Computed values

Calculations on a dilute O impurity in Tb<sub>6</sub>Zr<sub>6</sub>N<sub>11</sub> [P-31m] with r2SCAN yield a heat of solution of O on N's site of -7.05 eV, a heat of solution of O on N's site at saturation of -0.26 eV and a change of volume by one atom of O on N's site of -2.6 Å³.